Computed values

HSE06+D3 predicts that In7GaTe3Se5 [P3m1] has a lattice constant a of 4.104 Å, a lattice constant c of 34.90 Å, a density of 5.386 g/cm³, a mean distance to the nearest neighbour of 2.693 Å, a shortest distance from Ga to its first shell of neighbours of 2.574 Å and a longest distance from Ga to its first shell of neighbours of 2.632 Å.
r²SCAN gives CsAuCdSe2 [Cmme] (-0.75% biaxial strain in the (001) plane) a lattice constant a of 6.728 Å, a lattice constant b of 14.30 Å, a lattice constant c of 6.490 Å, a density of 6.384 g/cm³, a mean distance to the nearest neighbour of 2.749 Å and a shortest distance from Cd to its first shell of neighbours of 2.701 Å.
r²SCAN gives Na2MoO4 [Fd-3m] a lattice constant a of 9.090 Å. Experimentally, it has a = 9.12 Å (spinel).
HSE06+D3 gives chalcopyrite CuFeS$_{2}$ (remark: D3 may have made this false) a lattice constant a of 5.251 Å and a lattice constant c of 10.344 Å. Experimentally, CuFeS2 (I-42d) has a = 5.29 Å (chalcopyrite, 298 K).
GGA-PBEsol gives Co1 Pt3 [C2/m] (parallel spin alignment) a lattice constant a of 8.997 Å, a lattice constant b of 2.710 Å, a lattice constant c of 4.700 Å, a density of 18.98 g/cm³ and a mean distance to the nearest neighbour of 2.665 Å.
HSEsol gives schreibersite (Fe$_{3}$P) a lattice constant a of 9.115 Å and a lattice constant c of 4.460 Å. As measured, it has a = 9.108, c = 4.455 Å (body-centred tetragonal, X-ray diffraction).
r²SCAN predicts that $\mathrm{Zr_{Cr}}$ (12-fold site) in C6 Cr23 [Fm$\bar{3}$m] (substitution level 1/23) has a lattice constant a of 10.58 Å, a mean distance from the doped site to its 12 nearest neighbours of 2.655 Å and a change in volume per atom of 2.766 %.
r²SCAN gives $\mathrm{Ag_{Zn}}$ in Ca1 Rh1 Zn1 [C2/m] (substitution level 1/12) a lattice constant a of 9.187 Å, a lattice constant b of 5.284 Å, a lattice constant c of 5.656 Å, a mean distance from the doped site to its 6 nearest neighbours of 2.730 Å and a change in volume per atom of 0.639 %.
GGA-PBEsol predicts that $\mathrm{W_{V}}$ in As4 Cd2 In1 V1 [I$\bar{4}$] (substitution level 1/4) has a lattice constant a of 5.997 Å, a lattice constant c of 11.56 Å, a mean distance from the doped site to its 4 nearest neighbours of 2.386 Å and a change in volume per atom of 0.717 %.
r²SCAN predicts that B1 NaF has a lattice constant a of 4.578 Å. Measurements on it find a = 4.629 Å (rock salt).
GGA-PBEsol predicts that Li1 O2 Ta1 [R3m] has a lattice constant a of 2.879 Å, a lattice constant c of 15.94 Å, a density of 9.573 g/cm³ and a mean distance to the nearest neighbour of 2.102 Å.
r2SCAN+D3 predicts that Fe2CoGa [F-43m] has a lattice constant a of 5.700 Å.